DFT results

We ran DFT (r2SCAN) on V$_{2}$Co$_{2}$Hf$_{3}$Si$_{5}$ in Pmm2 and found that its unit cell volume (Z = 1) is 197.8 Å³.